[DFT (r2SCAN)] Fe-Pd-Pt compound Fe2Pd5Pt2 (space group C2/m, No. 12): d(log moment)/d(log volume) = 0.22, bulk modulus of elasticity = 198 GPa
[r2SCAN+rVV10] cubic VN(100)/tetragonal Bi2OS2(001) (remark: this method failed a lab check: work of separation): interface separation energy = 0.893 J m⁻²
[hybrid DFT (HSE06)] RbP5 (rubidium phosphide) (space group Pmc21, No. 26): calculated E_gap = 2.05 eV
[DFT (r2SCAN)] (SF3)(BF4) (space group Pnma, No. 62): calculated E_g^dir = 6.05 eV